Crystal & Symmetry & Case & Functional & Remark & Formation energy [eV/atom] & expt. \\
\hline
Ru$_{7}$Al$_{2}$ & P-3m1, trigonal & - & HSE06 & doubtful & -0.15 & - \\
SnGe$_{2}$S$_{6}$ & C2/c, monoclinic & - & r2SCAN+rVV10 & - & -0.37 & - \\
CdZn2Se3 & P31m & - & PET-OMat-S (machine-learned potential) & - & -0.67 & - \\
Mn$_{2}$FeSn$_{3}$ & Cmmm, orthorhombic & - & HSE06 & doubtful & -0.01 & - \\
nickel disilicide (NiSi$_{2}$) & C2/m, monoclinic & - & PET-OMat-S (machine-learned potential) & - & -0.24 & NiSi2 (CaF2 type, Fm-3m): formation enthalpy = -20.7 kcal/mol \\
ZrSi$_{3}$ & Pmma, orthorhombic & - & r²SCAN & - & -0.19 & - \\
Dy$_{3}$S$_{4}$ & I-43d, cubic & - & r²SCAN & - & -2.29 & - \\
Cs$_{2}$KAg$_{3}$As$_{2}$ & R-3m, rhombohedral & - & r2SCAN+rVV10 & - & -0.38 & - \\
CsInS$_{2}$ & C2/c, monoclinic & - & r²SCAN & - & -1.20 & - \\
Zr$_{2}$Nb$_{2}$CN & P4mm, tetragonal & - & PBEsol & - & -0.71 & - \\
YPd2Al3 & P6/mmm & - & RPA@r2SCAN & - & -0.90 & - \\
BaMgCuGe$_{2}$ & I-4m2, tetragonal & - & r²SCAN & - & -0.42 & - \\
SnHfO$_{3}$ & R3m, rhombohedral & initial structure: R3m & MACE-MPA-0 (machine-learned potential) & - & -2.70 & - \\
Ac$_{4}$AsTe$_{3}$ & Cmmm, orthorhombic & - & r²SCAN & - & -1.80 & - \\
Li$_{2}$FeOsO$_{6}$ & R3, rhombohedral & - & r2SCAN+U & - & -1.65 & - \\
α-KDyW$_{2}$O$_{8}$ & - & - & r²SCAN & - & -2.79 & - \\
orthorhombic copper(II) telluride & - & - & r2SCAN0 & - & -0.16 & formation enthalpy = -6 kcal/mol, or -0.13 eV/atom (298 K) \\
trifluorosulfonium tetrafluoroborate ((SF$_{3}$)(BF$_{4}$)) & I23, cubic & - & HSE06+D3 & - & -2.29 & (SF3)(BF4) (phase not stated): formation enthalpy = -2025 kJ/mol (298 K) \\
LaBeSi & P6$_{3}$/mmc, hexagonal & - & r²SCAN & - & -0.61 & - \\
LiCrSiO$_{4}$ & Cmcm, orthorhombic & - & r2SCAN+U & - & -2.69 & - \\
Nb3Ge & P42/n & - & r²SCAN & - & -0.38 & - \\
gadolinite (Y$_{2}$Be$_{2}$FeSi$_{2}$O$_{10}$) & - & - & r2SCAN+U & - & -3.25 & - \\
CoAlF6 & R-3 & - & r²SCAN & - & -2.97 & - \\
vanadium(III) oxyfluoride (VOF) & P2/m, monoclinic & - & r2SCAN+U & - & -2.78 & - \\
Pb$_{2}$Y$_{7}$Bi$_{6}$CdTe$_{24}$ & R3m, rhombohedral & - & r2SCAN+rVV10 & - & -0.83 & - \\
L21 DyAg2In & - & - & rMS-RPBEl & - & -0.33 & - \\
Ba$_{4}$Ge$_{3}$S$_{9}$Cl$_{2}$ & P6$_{3}$, hexagonal & - & PBE & - & -1.40 & - \\
PbVTeO6 & P-31c & - & r²SCAN & - & -1.70 & - \\
C$_{22}$H$_{14}$Br$_{2}$O$_{2}$ & P-1, triclinic & - & r2SCAN+rVV10 & - & -0.05 & - \\
zinc dichloride (ZnCl$_{2}$) & P2$_{1}$/c, monoclinic & - & r2SCAN+rVV10 & - & -1.42 & ZnCl2 (tetragonal): formation enthalpy = -415.1 kJ/mol (298 K) \\
MgPb$_{2}$SnS$_{4}$ & P2/m, monoclinic & - & PET-OMat-S (machine-learned potential) & - & -0.68 & - \\
Li8SiO6 & P63cm & - & HSE06 & - & -2.23 & - \\